When Sc2MoRh9 (P4/mmm) is calculated with DFT (r2SCAN), the Sc 3d PDOS per atom integrated over occupied states is 1.8, the occupied Sc 3d band center relative to the Fermi level is -2.45 eV, the Mo 4d PDOS per atom integrated over occupied states is 5.0, the occupied Mo 4d band center relative to the Fermi level is -3.35 eV, the Rh 4d PDOS per atom integrated over occupied states is 8.2 and the occupied Rh 4d band center relative to the Fermi level is -2.72 eV.
When monoclinic CaGe3S4 (Pm, monoclinic) is calculated with r2SCAN+rVV10, the Ge 4s PDOS per atom integrated over occupied states is 1.8, the occupied Ge 4s band center relative to the valence band maximum is -7.16 eV, the Ge 4p PDOS per atom integrated over occupied states is 2.0, the S 3p PDOS per atom integrated over occupied states is 4.7 and the occupied S 3p band center relative to the valence band maximum is -3.42 eV.
When orthorhombic Br2CrO2V (Pmm2, orthorhombic) is calculated with r2SCAN+U+rVV10, the Cr 3d PDOS per atom integrated over occupied states is 4.2, the occupied Cr 3d band center relative to the valence band maximum is -2.94 eV, the V 3d PDOS per atom integrated over occupied states is 3.2, the occupied V 3d band center relative to the valence band maximum is -2.31 eV, the O 2p PDOS per atom integrated over occupied states is 5.0 and the occupied O 2p band center relative to the valence band maximum is -4.58 eV.
When monoclinic F4NaNi (P21/c, monoclinic) is calculated with r2SCAN+U, the Ni 3d PDOS per atom integrated over occupied states is 7.8, the occupied Ni 3d band center relative to the valence band maximum is -3.04 eV, the F 2p PDOS per atom integrated over occupied states is 5.6 and the occupied F 2p band center relative to the valence band maximum is -2.40 eV.
We ran r2SCAN+U on monoclinic MnNa6Ni3O12Sb2 (P2, monoclinic) and found that its Sb 5p PDOS per atom integrated over occupied states is 1.1, its occupied Sb 5p band center relative to the valence band maximum is -5.86 eV, its O 2p PDOS per atom integrated over occupied states is 5.2 and its occupied O 2p band center relative to the valence band maximum is -3.70 eV.
We ran r2SCAN+U on hexagonal CeCl6U (P-6, hexagonal) and found that its Cl 3p PDOS per atom integrated over occupied states is 5.4 and its occupied Cl 3p band center relative to the valence band maximum is -4.02 eV.
We ran DFT (r2SCAN) on Fe5ZnAl6 (Cmmm) and found that its Fe 3d PDOS per atom integrated over occupied states is 6.9, its occupied Fe 3d band center relative to the Fermi level is -2.81 eV, its Zn 3d PDOS per atom integrated over occupied states is 9.9, its occupied Zn 3d band center relative to the Fermi level is -8.40 eV, its Al 3p PDOS per atom integrated over occupied states is 2.5 and its occupied Al 3p band center relative to the Fermi level is -4.48 eV.
We ran r2SCAN+U on KNiAsO4·H2O (Pmn21) and found that its As 4s PDOS per atom integrated over occupied states is 0.5, its occupied As 4s band center relative to the valence band maximum is -8.28 eV, its As 4p PDOS per atom integrated over occupied states is 1.2, its occupied As 4p band center relative to the valence band maximum is -4.54 eV, its O 2p PDOS per atom integrated over occupied states is 5.1 and its occupied O 2p band center relative to the valence band maximum is -2.79 eV.
We ran DFT (r2SCAN) on LaTiPt2Al (I-4m2) and found that its La 5d PDOS per atom integrated over occupied states is 2.1, its occupied La 5d band center relative to the Fermi level is -2.50 eV, its La 4f PDOS per atom integrated over occupied states is 0.2, its occupied La 4f band center relative to the Fermi level is -2.16 eV, its Ti 3d PDOS per atom integrated over occupied states is 2.8 and its occupied Ti 3d band center relative to the Fermi level is -2.16 eV.
When tetragonal AuGa2Ni3 (P4/mmm, tetragonal) is calculated with DFT (r2SCAN), the Ga 4p PDOS per atom integrated over occupied states is 2.5 and the occupied Ga 4p band center relative to the Fermi level is -4.66 eV.
When hexagonal Pt3Pu5 (P63/mcm, hexagonal) is calculated with DFT (r2SCAN), the Pu 6d PDOS per atom integrated over occupied states is 2.2, the occupied Pu 6d band center relative to the Fermi level is -2.62 eV, the Pu 5f PDOS per atom integrated over occupied states is 5.4, the occupied Pu 5f band center relative to the Fermi level is -1.09 eV, the Pt 5d PDOS per atom integrated over occupied states is 8.8 and the occupied Pt 5d band center relative to the Fermi level is -3.77 eV.
We ran DFT (r2SCAN) on monoclinic Li2N4ReY (C2, monoclinic) and found that its Y 4d PDOS per atom integrated over occupied states is 1.4, its occupied Y 4d band center relative to the valence band maximum is -2.36 eV, its Re 5d PDOS per atom integrated over occupied states is 4.2, its occupied Re 5d band center relative to the valence band maximum is -4.14 eV, its N 2p PDOS per atom integrated over occupied states is 4.2 and its occupied N 2p band center relative to the valence band maximum is -2.14 eV.
We ran r2SCAN+rVV10 on tetragonal Cs4GeSe4 (P42/nmc, tetragonal) and found that its Cs 5p PDOS per atom integrated over occupied states is 6.0, its occupied Cs 5p band center relative to the valence band maximum is -8.11 eV, its Ge 4s PDOS per atom integrated over occupied states is 1.3, its occupied Ge 4s band center relative to the valence band maximum is -8.97 eV, its Ge 4p PDOS per atom integrated over occupied states is 2.3 and its Se 4p PDOS per atom integrated over occupied states is 5.0.
When orthorhombic InOSc3 (Cmcm, orthorhombic) is calculated with DFT (r2SCAN), the O 2p PDOS per atom integrated over occupied states is 5.0 and the occupied O 2p band center relative to the Fermi level is -6.51 eV.
When monoclinic C3H12GaP (P21/m, monoclinic) is calculated with r2SCAN+rVV10, the P 3p PDOS per atom integrated over occupied states is 2.8, the H 1s PDOS per atom integrated over occupied states is 0.8 and the occupied H 1s band center relative to the valence band maximum is -3.49 eV.
We ran DFT (r2SCAN) on monoclinic B2BaLaO6 (C2/c, monoclinic) and found that its Ba 5p PDOS per atom integrated over occupied states is 5.9, its occupied Ba 5p band center relative to the Fermi level is -10.29 eV, its La 5d PDOS per atom integrated over occupied states is 1.1, its occupied La 5d band center relative to the Fermi level is -3.01 eV, its La 4f PDOS per atom integrated over occupied states is 0.2 and its occupied La 4f band center relative to the Fermi level is -1.92 eV.
We ran DFT (r2SCAN) on trigonal Al3Ca3O14SbSi2 (P321, trigonal) and found that its Si 3p PDOS per atom integrated over occupied states is 0.9, its occupied Si 3p band center relative to the valence band maximum is -3.84 eV, its O 2p PDOS per atom integrated over occupied states is 5.2 and its occupied O 2p band center relative to the valence band maximum is -2.17 eV.
When triclinic S2Se2VY (P-1, triclinic) is calculated with r2SCAN+rVV10, the Y 4d PDOS per atom integrated over occupied states is 1.8, the V 3d PDOS per atom integrated over occupied states is 3.7, the occupied V 3d band center relative to the valence band maximum is -2.52 eV, the Se 4p PDOS per atom integrated over occupied states is 4.4, the occupied Se 4p band center relative to the valence band maximum is -1.97 eV and the S 3p PDOS per atom integrated over occupied states is 4.5.
We ran DFT (r2SCAN) on tetragonal Al4GaPd3Sr2 (P-4m2, tetragonal) and found that its Al 3p PDOS per atom integrated over occupied states is 2.2 and its occupied Al 3p band center relative to the Fermi level is -2.73 eV.
We ran r2SCAN+U on tetragonal AlCdCrO4 (P4122, tetragonal) and found that its O 2p PDOS per atom integrated over occupied states is 5.2 and its occupied O 2p band center relative to the valence band maximum is -3.12 eV.
When tetragonal Cu4SrZn9 (I4/mcm, tetragonal) is calculated with DFT (r2SCAN), the Cu 3d PDOS per atom integrated over occupied states is 9.8, the occupied Cu 3d band center relative to the Fermi level is -3.19 eV, the Zn 3d PDOS per atom integrated over occupied states is 10 and the occupied Zn 3d band center relative to the Fermi level is -7.51 eV.
We ran r2SCAN+rVV10 on C22H24O6S2 (P-1) and found that its C 2p PDOS per atom integrated over occupied states is 2.7, its occupied C 2p band center relative to the valence band maximum is -5.31 eV, its H 1s PDOS per atom integrated over occupied states is 0.7, its occupied H 1s band center relative to the valence band maximum is -5.64 eV, its O 2p PDOS per atom integrated over occupied states is 4.3 and its occupied O 2p band center relative to the valence band maximum is -4.65 eV.
We ran DFT (r2SCAN) on Ta4NbRu (P4/mmm) and found that its Ta 5d PDOS per atom integrated over occupied states is 3.9, its occupied Ta 5d band center relative to the Fermi level is -2.19 eV, its Nb 4d PDOS per atom integrated over occupied states is 4.4, its occupied Nb 4d band center relative to the Fermi level is -1.75 eV, its Ru 4d PDOS per atom integrated over occupied states is 7.3 and its occupied Ru 4d band center relative to the Fermi level is -3.19 eV.
We ran DFT (r2SCAN) on orthorhombic GdIn (Pmmm, orthorhombic) and found that its Gd 5d PDOS per atom integrated over occupied states is 2.2, its occupied Gd 5d band center relative to the Fermi level is -1.77 eV, its Gd 4f PDOS per atom integrated over occupied states is 7.0, its occupied Gd 4f band center relative to the Fermi level is -5.54 eV, its In 5s PDOS per atom integrated over occupied states is 1.1 and its occupied In 5s band center relative to the Fermi level is -5.53 eV.
We ran DFT (r2SCAN) on triclinic Nb8Pt2Ta3 (P-1, triclinic) and found that its Ta 5d PDOS per atom integrated over occupied states is 3.9, its occupied Ta 5d band center relative to the Fermi level is -2.02 eV, its Nb 4d PDOS per atom integrated over occupied states is 4.3, its occupied Nb 4d band center relative to the Fermi level is -1.98 eV, its Pt 5d PDOS per atom integrated over occupied states is 8.7 and its occupied Pt 5d band center relative to the Fermi level is -4.26 eV.
When W2Co3Si (P63/mmc) is calculated with DFT (r2SCAN), the W 5d PDOS per atom integrated over occupied states is 5.0, the occupied W 5d band center relative to the Fermi level is -3.03 eV, the Co 3d PDOS per atom integrated over occupied states is 7.9, the occupied Co 3d band center relative to the Fermi level is -2.29 eV, the Si 3p PDOS per atom integrated over occupied states is 3.0 and the occupied Si 3p band center relative to the Fermi level is -4.94 eV.
When orthorhombic Cu2O5Tm2 (Pna21, orthorhombic) is calculated with r2SCAN+U, the Tm 5d PDOS per atom integrated over occupied states is 1.2, the occupied Tm 5d band center relative to the valence band maximum is -3.27 eV, the Cu 3d PDOS per atom integrated over occupied states is 9.2, the occupied Cu 3d band center relative to the valence band maximum is -3.47 eV, the O 2p PDOS per atom integrated over occupied states is 5.0 and the occupied O 2p band center relative to the valence band maximum is -2.61 eV.
When BaRhIrSi2 (I-4m2) is calculated with DFT (r2SCAN), the Si 3p PDOS per atom integrated over occupied states is 3.0 and the occupied Si 3p band center relative to the Fermi level is -3.62 eV.
We ran DFT (r2SCAN) on Na2Cu2TeSe (P-6m2) and found that its Se 4p PDOS per atom integrated over occupied states is 5.1 and its occupied Se 4p band center relative to the valence band maximum is -3.90 eV.
When orthorhombic Au2CeIn4 (Pnma, orthorhombic) is calculated with DFT (r2SCAN), the Ce 5d PDOS per atom integrated over occupied states is 2.2, the occupied Ce 5d band center relative to the Fermi level is -2.62 eV, the Ce 4f PDOS per atom integrated over occupied states is 1.2, the occupied Ce 4f band center relative to the Fermi level is -0.59 eV, the Au 5d PDOS per atom integrated over occupied states is 9.5 and the occupied Au 5d band center relative to the Fermi level is -5.28 eV.
When VFe2 (I4/mmm) is calculated with DFT (r2SCAN), the V 3d PDOS per atom integrated over occupied states is 4.0, the occupied V 3d band center relative to the Fermi level is -2.20 eV, the Fe 3d PDOS per atom integrated over occupied states is 6.7 and the occupied Fe 3d band center relative to the Fermi level is -2.75 eV.
When CaVSbO6 (P-31c) is calculated with DFT (r2SCAN), the V 3d PDOS per atom integrated over occupied states is 2.8, the occupied V 3d band center relative to the valence band maximum is -3.17 eV, the Sb 5s PDOS per atom integrated over occupied states is 0.7, the occupied Sb 5s band center relative to the valence band maximum is -7.19 eV, the Sb 5p PDOS per atom integrated over occupied states is 1.0 and the occupied Sb 5p band center relative to the valence band maximum is -4.17 eV.